In4Se3 (space group Pnnm), temperature: 600, bands: hse06, carriers: electrons, doping: 19; r2SCAN's bands fitted to HSE06's (with spin-orbit coupling); band gap of the bands used, in HSE06 with spin-orbit coupling: 0.69 eV
corundum-type diindium trioxide, temperature: 900, bands: hse06, carriers: electrons, doping: 19; r2SCAN's bands fitted to HSE06's (with spin-orbit coupling); band gap of the bands used, in HSE06 with spin-orbit coupling: 2.73 eV
ZnGaAsS (space group R3m, no. 160); r2SCAN's bands fitted to HSE06's (with spin-orbit coupling); band gap of the bands used, in HSE06 with spin-orbit coupling: 1.87 eV
CuAu3Ga2Al2Te8 (space group P-4, no. 81), temperature: 600, bands: hse06, carriers: holes, doping: 19; r2SCAN's bands fitted to HSE06's (with spin-orbit coupling); band gap of the bands used, in HSE06 with spin-orbit coupling: 0.82 eV